Task: estimate the DFT-r2SCAN result for Ti3CSe (Cmcm, No. 63).
Answer: electronic density of states at the Fermi level N(E_F) 0.43 per eV per atom

Task: estimate the DFT-r2SCAN result for Ag3Bi4O12 (Im-3).
Answer: electronic density of states at the Fermi level N(E_F) 0.24 per eV per atom

Task: estimate the DFT-r2SCAN result for Pt3Rh3Mo2 (P-6m2, No. 187).
Answer: electronic density of states at the Fermi level N(E_F) 1.16 per eV per atom

Q: What does DFT-r2SCAN give for CuNdGe2 (Cmcm, No. 63)?
A: The electronic density of states at the Fermi level N(E_F) is 0.21 per eV per atom.

Q: What does DFT-r2SCAN give for In2NiEu (Cmcm, No. 63)?
A: The electronic density of states at the Fermi level N(E_F) is 0.72 per eV per atom.

Task: estimate the DFT-r2SCAN result for BiPd4Sb (C2/m, No. 12).
Answer: electronic density of states at the Fermi level N(E_F) 0.39 per eV per atom

Q: What does DFT-r2SCAN give for Al8Fe9Sc2 (R-3m, No. 166)?
A: The electronic density of states at the Fermi level N(E_F) is 0.46 per eV per atom.

Q: What does r²SCAN+rVV10 give for PuPa2Sr3P6 (C2/m, No. 12)?
A: The electronic density of states at the Fermi level N(E_F) is 0.56 per eV per atom.

Task: estimate the DFT-r2SCAN result for Ca6Mg3Ag (P21/m).
Answer: electronic density of states at the Fermi level N(E_F) 0.88 per eV per atom

Q: What does DFT-r2SCAN give for La6Mg5Bi (Cmmm)?
A: The electronic density of states at the Fermi level N(E_F) is 0.77 per eV per atom.

Q: What does DFT-r2SCAN give for Ag15In4Ga (P4/mmm)?
A: The electronic density of states at the Fermi level N(E_F) is 0.27 per eV per atom.

Q: What does DFT-r2SCAN give for Ca3Ni8Cu (R-3m)?
A: The electronic density of states at the Fermi level N(E_F) is 0.67 per eV per atom.

Q: What does DFT-r2SCAN give for RhNi8 (I4/mmm, No. 139)?
A: The electronic density of states at the Fermi level N(E_F) is 1.07 per eV per atom.

Q: What does DFT-r2SCAN give for Zn9Ni4Y11 (Cmmm, No. 65)?
A: The electronic density of states at the Fermi level N(E_F) is 0.69 per eV per atom.

Q: What does DFT-r2SCAN give for Au3PdLa2Si4 (P-4m2, No. 115)?
A: The electronic density of states at the Fermi level N(E_F) is 0.41 per eV per atom.

Q: What does DFT-r2SCAN give for Mn4NbTi (R3m, No. 160)?
A: The electronic density of states at the Fermi level N(E_F) is 0.85 per eV per atom.

Q: What does DFT-r2SCAN give for Zn2Cu4MnTi (P4/mmm, No. 123)?
A: The electronic density of states at the Fermi level N(E_F) is 0.49 per eV per atom.

Q: What does DFT-r2SCAN give for Zn4PdLa2Ge3 (P-4m2, No. 115)?
A: The electronic density of states at the Fermi level N(E_F) is 0.37 per eV per atom.

Task: estimate the DFT-r2SCAN result for CuLaSi2 (Cmcm, No. 63).
Answer: electronic density of states at the Fermi level N(E_F) 0.25 per eV per atom

Q: What does DFT-r2SCAN give for SnZn2Rh5Y2 (P4/mbm, No. 127)?
A: The electronic density of states at the Fermi level N(E_F) is 0.51 per eV per atom.

Task: estimate the DFT-r2SCAN result for BiCu2Pd9 (P4/mmm, No. 123).
Answer: electronic density of states at the Fermi level N(E_F) 0.85 per eV per atom

Task: estimate the DFT-r2SCAN result for RuNiTi2 (P4/mmm, No. 123).
Answer: electronic density of states at the Fermi level N(E_F) 0.50 per eV per atom

Q: What does DFT-r2SCAN give for iron hemiboride (Fddd, No. 70)?
A: The electronic density of states at the Fermi level N(E_F) is 0.53 per eV per atom.

Q: What does DFT-r2SCAN give for Sr2Pd6CuGe (C2/m)?
A: The electronic density of states at the Fermi level N(E_F) is 0.34 per eV per atom.

Q: What does DFT-r2SCAN give for gamma-SnCu3?
A: The electronic density of states at the Fermi level N(E_F) is 0.20 per eV per atom.

Q: What does DFT-r2SCAN give for Ir2NbTaLa (I-4m2, No. 119)?
A: The electronic density of states at the Fermi level N(E_F) is 0.62 per eV per atom.

Task: estimate the DFT-r2SCAN result for Pt6La2As (C2/m, No. 12).
Answer: electronic density of states at the Fermi level N(E_F) 0.37 per eV per atom

Task: estimate the DFT-r2SCAN result for In2Ag (Cmmm, No. 65).
Answer: electronic density of states at the Fermi level N(E_F) 0.35 per eV per atom

Q: What does DFT-r2SCAN give for ordered MnCo2Ge0.25Si0.75 (R-3m, No. 166)?
A: The electronic density of states at the Fermi level N(E_F) is 0.27 per eV per atom.

Task: estimate the DFT-r2SCAN result for In3Mg9Ba (C2/m, No. 12).
Answer: electronic density of states at the Fermi level N(E_F) 0.34 per eV per atom

Q: What does DFT-r2SCAN give for Cu3Al (Pnma)?
A: The electronic density of states at the Fermi level N(E_F) is 0.30 per eV per atom.

Q: What does DFT-r2SCAN give for In4Pd5Ti (P4/mmm, No. 123)?
A: The electronic density of states at the Fermi level N(E_F) is 0.41 per eV per atom.